DFT results

formula & symmetry & theory & result \\
\hline
Cd$_{3}$TeSe$_{2}$ & P3m1, trigonal & r2SCAN+rVV10 & cell volume V (6 atoms) 182.4 Å³ \\
titanium manganese carbide (TiMn$_{2}$C$_{2}$) & P$\bar{3}$m1, trigonal & r2SCAN & cell volume V (5 atoms) 50.50 Å³; volume per atom 10.10 Å³ \\
cesium cobalt platinum selenide (Cs$_{2}$Co$_{2}$PtSe$_{4}$) & Fmmm, orthorhombic & r2SCAN+rVV10 & cell volume V (Z = 4) 964.8 Å³ \\
Li-Pt-In compound LiPtIn$_{2}$ & Fm$\bar{3}$m, cubic & PET-OMAD-S (machine-learned potential) & cell volume V (16 atoms) 276.3 Å³; volume per atom 17.27 Å³ \\